formula, space group, theory, lowest optical phonon at the zone centre (negative if imaginary) [cm⁻¹]
NbW4Mo, C2/m, PBEsol, 148.9
cubic VCu7, Fm-3m, HSE06, 96.77